Computed values

Task: estimate the r²SCAN+rVV10 result for C₁₀H₁₆Cl₅Cu₃N₄Se₂ [#15].
Answer: formation enthalpy -0.21 eV/atom

Task: estimate the HSE06 result for ordered Cs₀.₅K₀.₂₅Rb₀.₂₅CaSb [#107] (remark: doubtful: it includes the strain energy of another functional's geometry).
Answer: excess enthalpy over a mechanical mixture of P4mm CsRbCa₂Sb₂ and P4mm CsKCa₂Sb₂ 0.137 meV per atom

Task: estimate the r2SCAN result for Nd₂Mn₄Ir₁₃ [#160].
Answer: incompressibility 226 GPa

Task: estimate the r2SCAN result for Ta₃W₄Mo₂ [#164].
Answer: calculated E_gap with SO coupling 0.00 eV

Q: What does r²SCAN+U+rVV10 give for TaVO₅ [#62]?
A: The shear modulus μ is 36 GPa and the Young's modulus E is 89 GPa.

Q: What does r2SCAN give for EuCuTeO₆ [#163]?
A: The energy above the convex hull is 0.0 meV per atom, the cohesive energy (E_coh) is 4.43 eV/atom, the D_calc is 6.43 g cm⁻³ and the spin-orbit-corrected formation energy per atom is -1.608 eV/atom.

Task: estimate the r2SCAN result for NiPt₄Cu₄ [#139].
Answer: density of states at the Fermi level 0.71 per eV per atom

Q: What does MACE-MPA-0 (machine-learned potential) give for USiS [#129]?
A: The G_Hill is 66.16 GPa, the Hill Young's modulus E_H is 155.1 GPa, the C11 is 210.2 GPa, the C12 is 116.2 GPa, the C13 is 23.34 GPa and the C33 is 83.95 GPa.